First-principles data

CuNiY2 [P21/m] was studied in r²SCAN, where its spectral width of the indefinite-permittivity range equals 0.00 eV and its mean ε2 over 800–2500 nm (interband only, no Drude term) equals 37.